Computed values

Compound, Symmetry, Method, Result
Li2PdI6, "C2/m, no. 12", r2SCAN+rVV10, conventional cell volume (Z = 2) 617.0 Å³
Pb4SSe3, "Pmm2, no. 25", vdW-DF2, volume of the unit cell 263.5 Å³; number of atoms in the cell 8; volume per atom 32.94 Å³
GaAl3As4, P-43m, GFN1-xTB (tight binding), unit cell volume 178.0 Å³; number of formula units Z 1
RuNiGeSi, "P2_1/m, no. 11", GGA-PBE, unit cell volume 110.1 Å³; number of atoms in the cell 8
AgRuO(PO4), "C2/c, no. 15", HSE06+D3, cell volume V (Z = 4) 363.8 Å³
LiHSeO3, "P2_12_12_1, no. 19", r²SCAN, volume of the conventional unit cell (24 atoms) 295.7 Å³
MgIn2Se4, "P-42m, no. 111", PET-OMat-S (machine-learned potential), volume of the conventional unit cell 207.1 Å³; number of formula units Z 1
Ga12TeS5Se6, "P31m, no. 157", PET-OMAD-S+D3(BJ) (machine-learned potential), unit cell volume (Z = 1) 532.1 Å³
AuAlTe2, R3m, PET-OMat-S (machine-learned potential), "unit cell volume (hexagonal axes, Z = 3) 380.3 Å³"
GeSi2C3, "P3m1, no. 156", GGA-PBEsol, cell volume V 67.64 Å³; number of formula units Z 1
In2Al4As6H, "C2, no. 5", r2SCAN+rVV10, cell volume 584.5 Å³; number of atoms in the cell 26
ZrS, "P4/nmm, no. 129", r²SCAN, cell volume V 72.00 Å³; number of atoms in the cell 4